First-principles data

compound  symmetry  case  functional  result
Ti4CSb2  -  (001) film, about 14 Å thick (on the ordered crystal's own axes), with V for the outermost Ti  DFT (r2SCAN)  DOS near E_F (about ±0.2 eV) 0.666 states/eV per atom; spin polarization near the Fermi level -4.10 %; max. atomic spin moment m_s 2.040 Bohr magnetons
CPb₅Si₂  Cmm2, orthorhombic  -  DFT-PBEsol  DOS near E_F (about ±0.2 eV) 0.466 states/eV per atom
LuZn₂  P6/mmm, hexagonal  -  mBEEF  DOS near E_F (about ±0.2 eV) 0.531 states/eV per atom; Fermi velocity averaged over the Fermi surface 6.546 10⁵ m/s
Hf₃MgN₄  Pm-3m, cubic  -  DFT (r2SCAN)  DOS near E_F (about ±0.2 eV) 0.147 states/eV per atom
AlBNb₄(101) slab  P4/mcc, tetragonal  5.8 Å thick film  hybrid DFT (HSE06)  DOS near E_F (about ±0.2 eV) 0.616 states/eV per atom
Al₅TaTi₄  P4/mmm, tetragonal  +1.6% equibiaxial strain in (001)  r2SCAN+rVV10  DOS near E_F (about ±0.2 eV) 0.747 states/eV per atom
MnFe2Si  Fm-3m  -  DFT-PBEsol  DOS near E_F (about ±0.2 eV) 0.996 states/eV per atom; Fermi velocity averaged over the Fermi surface 1.356 10⁵ m/s; spin polarization near the Fermi level 98.13 %; max. atomic spin moment m_s 2.412 Bohr magnetons
CoSi₂Zr₂  Immm, orthorhombic  -  DFT-PBEsol  DOS near E_F (about ±0.2 eV) 0.600 states/eV per atom